Computed values

DFT-PBE run on delta′-NbN (P63/mmc) finished: cell volume = 42.87 Å³, number of atoms in the cell = 4
DFT (r2SCAN) run on Al2Zn3Ba (No. 63) finished: unit-cell volume (Z = 4) = 491.8 Å³
DFT (r2SCAN) run on Tl2Li3 (No. 166) finished: conventional cell volume (hexagonal axes) = 294.6 Å³, number of atoms in the cell = 15
PBE+SOC run on TlI (No. 225) finished: unit-cell volume = 358.6 Å³, number of formula units Z = 4
DFT (r2SCAN) run on InMg (No. 221) finished: conventional cell volume (Z = 1) = 45.48 Å³
AM05 run on VTiZrSi3 (No. 38) finished: unit cell volume (12 atoms) = 181.2 Å³
DFT (r2SCAN) run on AlCdCl4 (No. 147) finished: unit cell volume = 348.7 Å³, number of atoms in the cell = 12
DFT-PBEsol run on chalcopyrite AlCuSe2 finished: volume of the conventional unit cell (16 atoms) = 341.4 Å³
DFT-PBEsol run on Ag3Cu2 (No. 12) finished: conventional cell volume (10 atoms) = 146.3 Å³
DFT-PBEsol run on Zr3C2 (No. 194) finished: cell volume (10 atoms) = 154.5 Å³
SevenNet-l3i5 (machine-learned potential) run on CuO2 (No. 227) finished: volume of the conventional unit cell (48 atoms) = 558.2 Å³, volume per atom = 11.63 Å³
DFT (r2SCAN) run on Tm3Dy2Ge4 (No. 14) finished: conventional cell volume = 417.2 Å³, number of formula units Z = 2
DFT (r2SCAN) run on RuNi2La4 (No. 122) finished: unit-cell volume = 705.6 Å³, number of formula units Z = 4
DFT (LDA) run on PdFe2Ti3 (No. 123) finished: cell volume V = 77.73 Å³, number of formula units Z = 1
DFT (r2SCAN) run on Pt2CoCaSi2 (No. 65) finished: cell volume V = 186.5 Å³, number of formula units Z = 2
DFT (r2SCAN) run on SnLi2F6 (No. 70) finished: conventional cell volume = 872.6 Å³, number of atoms in the cell = 72
r2SCAN+rVV10 run on Sc3Na2Te4 (No. 164) finished: unit cell volume (Z = 1) = 263.8 Å³
vdW-DF-cx run on CrK2Cl2Br2 (No. 139) finished: unit cell volume = 393.3 Å³, number of atoms in the cell = 14
PET-MAD-S 1.6 (machine-learned potential) run on layered hexagonal MoMgN2 finished: volume of the unit cell = 76.98 Å³, number of atoms in the cell = 8
vdW-DF3-opt2 run on mullite-type Fe4Bi2O9 finished: unit-cell volume = 404.4 Å³, number of atoms in the cell = 30
DFT (r2SCAN) run on IrCo (No. 123) finished: cell volume V (Z = 1) = 25.26 Å³, volume per atom = 12.63 Å³
DFT (r2SCAN) run on IrMo3Zr2 (No. 166) finished: unit cell volume (hexagonal axes) = 319.8 Å³, number of formula units Z = 3
DFT (r2SCAN) run on IrLi2O4 (No. 12) finished: unit-cell volume = 154.6 Å³, number of atoms in the cell = 14
r2SCAN+rVV10 run on TaSc4RbB8O2 (No. 166) finished: unit-cell volume (hexagonal axes, Z = 3) = 518.4 Å³, volume per atom = 10.80 Å³